DFT results

[DFT-r2SCAN] monoclinic Al2Ag2Te3Se in C2: band gap energy E_g (r2SCAN+rVV10, 300 K) = 1.52 eV